* triclinic C$_4$H$_{20}$N$_{18}$O$_2$ (P-1): r2SCAN+rVV10 NN H–O separation 0.98 Å, NN H–N separation 1.01 Å, smallest nitrogen–nitrogen separation d$_{min}$ 1.31 Å, NN C–N separation 1.33 Å